When cubic LiBr(100) grown on trigonal Ho2O2Se(01-11) is calculated with r2SCAN+rVV10, the work of separation is 0.764 J/m^2, the shortest nearest-neighbor distance across the interface is 1.89 Å and the interface dipole potential step ΔV is 0.0553 eV.
We ran r2SCAN meta-GGA on Sr3B2N4 [P2_12_12_1] and found that its average Sr Bader charge is 1.55 e, its average B Bader charge is 2.05 e and its average N Bader charge is -2.19 e.
We ran r2SCAN meta-GGA on FrLiN2H4 [P6_222] and found that its electron effective mass m_n* (density of states) is 0.39 m0, its N_C (300 K) is 6.1e+18 per cm³, its energy difference between the first and second conduction bands is 1.55 eV, its hole effective mass is 5.0 m0, its effective hole mass for density of states calculations is 13 m0 and its VB effective density of states at 300 K is 1.2e+21 per cm³.
We ran r2SCAN meta-GGA on ZrMgBaSe4 [P4/nbm] (+2.4% biaxial strain in the (001) plane) and found that its computed direct gap E_g,dir is 2.905 eV.
We ran r2SCAN meta-GGA on LiNa2K3TeO6 [Cc] and found that its Pugh's ductility index (B/G) is 1.85, its longitudinal acoustic velocity is 5.44 km/s, its shear wave velocity is 3.05 km/s, its v_m is 3.39 km/s, its Debye characteristic temperature is 417 K and its minimum lattice thermal conductivity is 1.1 W/(m K).
When the Ruddlesden-Popper ZrBa2O4 (101) surface (terminated by a half-occupied layer of O over Ba) is calculated with r2SCAN meta-GGA, the isotropic part of the surface stress tensor (positive for tension) is 0.4 N/m.
We ran r2SCAN meta-GGA on CdCs3H5 [I4/mcm] and found that its shortest Cd–H bond length is 1.84 Å and its shortest Cs–H bond length is 3.08 Å.
We ran r2SCAN meta-GGA on Zr3GeO8 [I-42m] (no spin) and found that its bulk modulus K is 218 GPa.